| crystal | method | remark | density (d) [g/cm3] | tensile modulus [GPa] | mean number of nearest neighbours around a cation | average bond length [Å] | formation energy relative to the pure elements [eV atom⁻¹] |
|---|---|---|---|---|---|---|---|
| amorphous Al2O3-ZrO2 (molar ratio 78.6:21.4) | r²SCAN+rVV10 | a learned potential made the glass | 3.556 | 161.791 | 4.879 | 1.865 | -3.291 |